Computed values

We ran r²SCAN on Ge3SiO8 (P21/c) and found that its volume of the conventional unit cell is 214.1 Å³, its number of formula units Z is 2 and its volume per atom is 8.920 Å³.
When monoclinic K₂FeGe₃Se₈ (No. 4) is calculated with B3LYP (remark: it relaxed far from the starting structure), the volume of the conventional unit cell is 1885 Å³ and the number of formula units Z is 4.
When tetragonal BaO (No. 129) is calculated with r²SCAN, the volume of the conventional unit cell is 82.00 Å³ and the number of atoms in the cell is 4.
When CuTiN2 (Pnma) is calculated with GGA-PBEsol, the volume of the conventional unit cell is 169.8 Å³, the number of atoms in the cell is 16 and the volume per atom is 10.61 Å³.